Computed values

- Ba5PtSe4 [I4/mmm], temp. 300 K: r2SCAN+rVV10 median velocity of phonons carrying heat along the best-conducting direction 1.2 km/s, median relaxation time of heat-carrying phonons along the highest-κ direction 14 ps
- AuSeO3 [P-1], at 300 K: r2SCAN+rVV10 median velocity of phonons carrying heat along the best-conducting direction 1.4 km/s, median relaxation time of heat-carrying phonons along the highest-κ direction 7.7 ps
- VTe [P4/nmm], temp. 300 K: r2SCAN+rVV10 median velocity of phonons carrying heat along the best-conducting direction 1.5 km/s, median relaxation time of heat-carrying phonons along the highest-κ direction 21 ps
- CrSbSe4 [C2/m], at 300 K: r2SCAN+rVV10 median phonon group velocity (heat-carrying modes, minimum-κ direction) 1.3 km/s, κ-weighted median phonon lifetime for transport along the least conductive direction 66 ps
- AlTe [C2/m], temp. 300 K: r2SCAN+rVV10 median phonon group velocity (heat-carrying modes, minimum-κ direction) 0.70 km/s, κ-weighted median phonon lifetime for transport along the least conductive direction 41 ps
- CeOCl [P4/nmm], temp. 300 K: r2SCAN+U median phonon group velocity (heat-carrying modes, minimum-κ direction) 1.6 km/s, κ-weighted median phonon lifetime for transport along the least conductive direction 9.6 ps
- SrSnTeO6 [P312], at 300 K: r2SCAN median velocity of phonons carrying heat along the best-conducting direction 2.3 km/s, median relaxation time of heat-carrying phonons along the highest-κ direction 14 ps
- Nb2S9 [P-1], at 300 K: r2SCAN+rVV10 median phonon group velocity (heat-carrying modes, minimum-κ direction) 1.3 km/s, κ-weighted median phonon lifetime for transport along the least conductive direction 20 ps
- LaOBr [P4/nmm], temp. 600 K: r2SCAN median phonon group velocity (heat-carrying modes, minimum-κ direction) 1.1 km/s, κ-weighted median phonon lifetime for transport along the least conductive direction 3.9 ps
- Pb3O4 [Pbam], at 300 K: r2SCAN median phonon group velocity (heat-carrying modes, minimum-κ direction) 1.2 km/s, κ-weighted median phonon lifetime for transport along the least conductive direction 19 ps
- AuAsSe [Pca2_1], temp. 300 K: r2SCAN+rVV10 median phonon group velocity (heat-carrying modes, minimum-κ direction) 0.91 km/s, κ-weighted median phonon lifetime for transport along the least conductive direction 80 ps
- CaAgVO4 [Pnma], temp. 300 K: r2SCAN median heat-carrier speed 2.0 km/s
- sodalite-type Na4Ga3Ge3O12(BH4), temp. 300 K: r2SCAN median heat-carrier speed 2.4 km/s
- MnPt3O8 [R-3m], at 600 K: r2SCAN+rVV10 median phonon group velocity (heat-carrying modes, minimum-κ direction) 1.2 km/s, κ-weighted median phonon lifetime for transport along the least conductive direction 27 ps
- YScO2Se [P21/m], at 300 K: r2SCAN median phonon group velocity (heat-carrying modes, minimum-κ direction) 2.0 km/s, κ-weighted median phonon lifetime for transport along the least conductive direction 14 ps
- Rb2TiTeO6 [R3], temp. 300 K: r2SCAN median velocity of phonons carrying heat along the best-conducting direction 2.1 km/s, median relaxation time of heat-carrying phonons along the highest-κ direction 8.1 ps
- YScOSe2 [P4/nmm], temp. 600 K: r2SCAN median phonon group velocity (heat-carrying modes, minimum-κ direction) 1.9 km/s, κ-weighted median phonon lifetime for transport along the least conductive direction 8.2 ps
- WMoTe3Se [P3m1], temp. 600 K: r2SCAN+rVV10 median velocity of phonons carrying heat along the best-conducting direction 2.0 km/s, median relaxation time of heat-carrying phonons along the highest-κ direction 22 ps
- HfMoO4 [C2/m], temp. 300 K: r2SCAN+U median velocity of phonons carrying heat along the best-conducting direction 3.3 km/s, median relaxation time of heat-carrying phonons along the highest-κ direction 9.3 ps
- NaSrRhH6 [F-43m], temp. 300 K: r2SCAN median heat-carrier speed 2.6 km/s
- Li2CN2 [I4/mmm], temp. 600 K: r2SCAN median heat-carrier speed 4.2 km/s
- NbAu2 [P6/mmm], temp. 300 K: r2SCAN (remark: These force constants put the top of the spectrum at 198 cm⁻¹, where frozen waves give 189, so the fit is doubtful) median velocity of phonons carrying heat along the best-conducting direction 2.5 km/s, median relaxation time of heat-carrying phonons along the highest-κ direction 7.1 ps
- BaCa(CO3)2 [P321], temp. 300 K: r2SCAN median heat-carrier speed 2.6 km/s
- Sr2ZnCoO2Se2 [P3m1], temp. 600 K: r2SCAN median phonon group velocity (heat-carrying modes, minimum-κ direction) 1.9 km/s, κ-weighted median phonon lifetime for transport along the least conductive direction 6.1 ps